Computed values

crystal  symmetry  case  functional  electronic specific-heat coefficient γ [mJ/(mol K²)]
V5S6  P-31c  -  PBEsol+DMFT  28.35
tetragonal NbIn3  I4/mmm  -  PBEsol+DMFT  2.348
HfTa2Mn3  -  (110) slab, ≈9 Å thick, Mn → Re substitution at the outermost Mn sites  PBEsol+DMFT  13.734
tetragonal NbCrC2  P4/mmm  -  PBEsol+DMFT  24.432
orthorhombic Ti2Rh2Co3Ni  Fmmm  -  PBEsol+DMFT  34.312
Nb3TaC3  Cmcm  -  PBEsol+DMFT  7.903
tetragonal Ba2VS2Se2  I4/mmm  keeping the Ba2TaS2Se2 lattice  PBEsol+DMFT  33.460
monoclinic Co5Ir  C2/m  -  PBEsol+DMFT  62.76